Computed values

formula, space group, theory, remark, result
tetragonal Sn2Pd9La, P4/mmm, r²SCAN, -, unit-cell volume 202.6 Å³; number of formula units Z 1
Cu2CdSnO4, P-3m1, PBEsol, -, unit-cell volume 115.1 Å³; number of atoms in the cell 8; volume per atom 14.38 Å³
monoclinic Zn3LiKO4, Cm, r²SCAN, -, unit-cell volume 221.4 Å³; number of atoms in the cell 18
cubic ZnMn, Pm-3m, r²SCAN, doubtful, unit-cell volume (2 atoms) 28.54 Å³
graphite (C), P63/mmc, LAK, -, unit-cell volume (4 atoms) 36.84 Å³
cubic PbPt2Sc, Fm-3m, rMS-RPBEl, -, unit-cell volume 299.9 Å³; number of formula units Z 4
tetragonal Ti2CuSb3, P-4m2, r²SCAN, -, unit-cell volume (6 atoms) 118.7 Å³
tetragonal MnNb2, I4/mmm, r²SCAN, -, unit-cell volume (6 atoms) 93.53 Å³; volume per atom 15.59 Å³
hexagonal RhMg2, P-62m, r²SCAN, -, unit-cell volume 151.0 Å³; number of formula units Z 3
BaZr4Ti22Tc24, P4/mmm, r²SCAN, -, unit-cell volume 853.7 Å³; number of formula units Z 1
orthorhombic CdRbAs, Pnma, r2SCAN+rVV10, -, unit-cell volume 322.0 Å³; number of atoms in the cell 12; volume per atom 26.83 Å³
tetragonal Ir4RhFe, P4/mmm, r²SCAN, -, unit-cell volume 82.74 Å³; number of formula units Z 1
monoclinic Sc2Se3, C2/c, PET-OMAD-S (machine-learned potential), -, unit-cell volume (Z = 4) 463.5 Å³; volume per atom 23.17 Å³
monoclinic Lu3LaTe2SeS, Pm, PBEsol, -, unit-cell volume (Z = 1) 196.8 Å³
B2 RuAl, Pm-3m, r²SCAN, -, unit-cell volume (Z = 1) 26.52 Å³
BaNiO3, P63mc, PBEsol, -, unit-cell volume 129.5 Å³; number of formula units Z 2